Simulation summary

Na2HgO2 (space group I4/mmm), holes by HSE06 with spin–orbit coupling -> highest power factor over relaxation time (300 K) 25 ×10¹⁰ W/(m K² s), highest power factor over relaxation time (600 K) 44 ×10¹⁰ W/(m K² s), highest power factor over relaxation time (900 K) 51 ×10¹⁰ W/(m K² s)
Cs2AlTe3O12 (space group R-3m) by r²SCAN -> states at Fermi level with spin-orbit coupling 0.30 per eV per atom
monoclinic Ca4PI5 (space group No. 12) by r2SCAN+rVV10 -> shear modulus 15.5 GPa, Young's modulus 38.3 GPa, Poisson ratio 0.23, density 3.91 g/cm³, hydrostatic bulk modulus 23.6 GPa, universal anisotropy index 0.35
triclinic Zn2PbSiSbP3 (space group No. 1) by GGA-PBEsol -> shear modulus (Hill average) 34.48 GPa, Young's modulus (Hill average) 88.31 GPa, Poisson's ratio (Hill average) 0.281, longitudinal speed of sound in a polycrystal 4.633 km/s, transverse speed of sound in a polycrystal 2.559 km/s, elastic Debye temperature 299.0 K
O'3-sodium nickelate by PBE+U -> formation energy -1.25 eV/atom
monoclinic Sr2AgSb2 (space group No. 12) by r2SCAN+rVV10 -> colour CIELAB (L*) 72, colour CIELAB (a*) -2, colour CIELAB (b*) 2, colour CIELAB (C*) 3
orthorhombic Np2ClF6 (space group No. 71) by r²SCAN -> volume 15.5 Å³/atom
orthorhombic Li3PS4 (lithium orthothiophosphate) (space group No. 31) by r²SCAN -> elastic constant (C44) 13.5 GPa, elastic constant (C55) 16.7 GPa, elastic constant (C66) 14.9 GPa
orthorhombic BaCuTe2O7 (space group No. 40) by r²SCAN -> electrons per atom (filled shells, Te 5p) 1.6, band centre from the valence band top (filled shells, Te 5p) -5.42 eV, electrons per atom (filled shells, O 2p) 5.1, band centre from the valence band top (filled shells, O 2p) -3.14 eV
triclinic Li4TcO4 (space group No. 2) by r²SCAN -> hole mass (at 17° from [1−11]) 32 m_e
tetragonal InGaSb2(100) [zincblende (110)] on an orthorhombic LaFeO3(100) substrate by r2SCAN+rVV10 -> work of separation 0.80 J/m², shortest distance across 1.91 Å, interface dipole 0.64 eV
KGaSe2 (space group C2/c) by r2SCAN+rVV10 -> mean Bader basin volume (K) 22.0 Å³, mean Bader basin volume (Ga) 14.2 Å³, mean Bader basin volume (Se) 37.8 Å³
orthorhombic Al5O3N3 (space group No. 25), at 600 K by r²SCAN -> cubic forces at classical thermal displacements percent of harmonic 18, four phonon percent of heat carrying phonons scattering 10, tunnelling percent of conductivity 1
rhombohedral FrTlBr2 (space group No. 166) by r2SCAN+rVV10 -> electron density of states mass 0.43 m_e, effective density of conduction states at 300 K 7.1e+18 per cm³, distance to the next conduction band 1.79 eV, hole mass 1.8 m_e, hole density of states mass 6.0 m_e, effective density of valence states at 300 K 3.7e+20 per cm³
orthorhombic FrTlInCl3 (space group No. 65) by r²SCAN -> volume 37.8 Å³/atom
Ag2MgInF7 weberite, electrons by r2SCAN with spin–orbit coupling -> highest power factor over relaxation time (300 K) 3.0 ×10¹⁰ W/(m K² s), highest power factor over relaxation time (600 K) 8.4 ×10¹⁰ W/(m K² s), highest power factor over relaxation time (900 K) 15 ×10¹⁰ W/(m K² s)
triclinic CsCuI2Cl6 (space group No. 2) by r2SCAN+rVV10 -> magnetisation 0.00 T, spin polarisation at Fermi level 69 %
tetragonal PdAu6In (space group No. 139) by r²SCAN -> volume 17.5 Å³/atom
orthorhombic SrCa6Sn3N2 (space group No. 65) by r²SCAN -> reflectance (450 nm) 39 %, reflectance (550 nm) 40 %, reflectance (633 nm) 37 %, reflectance (650 nm) 36 %
monoclinic Mg4Cu2In5 (space group No. 10) by r²SCAN -> colour CIELAB (L*) 93, colour CIELAB (a*) 1, colour CIELAB (b*) 2, colour CIELAB (C*) 2
orthorhombic TiRhPtCu (space group No. 47), at 3 GPa by SG4 -> density of states within about 0.2 eV of the Fermi level 0.209 states/eV per atom, mean Fermi velocity 4.103 10⁵ m/s
orthorhombic ordered BaGe0.5Si0.5 (space group No. 38) by r²SCAN -> mean Bader charge (Ba) 1.12 e, mean Bader charge (Ge) -1.15 e, mean Bader charge (Si) -1.10 e
SeS (space group Fddd) by r2SCAN+rVV10 -> distance to the next valence band 0.43 eV
monoclinic MnSbTe (space group No. 14) by r2SCAN+rVV10 -> volume 26.6 Å³/atom
interface between WSi2 and Si(100), with interfacial Al by r²SCAN -> interface energy 1.65 J/m²
NaAg2ZnBr6 (space group C2/c) by r2SCAN+rVV10 -> net magnetic moment 0.10 μB/atom
NaNpSe2 (space group R-3m) by r2SCAN+rVV10 -> other spins edge below the valence band top 1.85 eV, other spins edge above the conduction band bottom 0.58 eV
orthorhombic CsYMnS3 (space group No. 63) by r²SCAN -> Neel temperature 105 K, mean field temperature 273 K, Curie Weiss temperature -350 K, magnon bandwidth 33 meV, fastest magnon speed 20 km/s, slowest magnon speed 0.77 km/s
hexagonal Ba3MgSb2O9 (space group No. 194) by r²SCAN -> computed band gap 3.75 eV
monoclinic LaMg11Pd (space group No. 12) by r²SCAN -> field gradient Vzz (La) 4.50 ×10²¹ V/m², field gradient's asymmetry (La) 0.58, quadrupole coupling size (La) 22.4 MHz, highest NQR line (La) 4.64 MHz, field gradient Vzz (Pd) -3.02 ×10²¹ V/m², field gradient's asymmetry (Pd) 0.71
monoclinic InGa3Al2Sb6 (space group No. 8) by HSE -> computed band gap 0.80 eV
orthorhombic CaY2Te4 (space group No. 63) by r2SCAN+rVV10 -> mean electron effective mass 0.49 m_e